Simulation summary

Q: What does r²SCAN give for Ca2YMg5 (I4/mmm)?
A: The heat of formation is -0.1 eV atom⁻¹.

Task: estimate the r²SCAN result for Mg2Ag2Sr3P4 (P-3m1) (+2% biaxial strain in the (10-10) plane, other dimensions held).
Answer: frequency of the lowest Γ-point optical mode (negative values denote imaginary frequencies) 51.67 cm⁻¹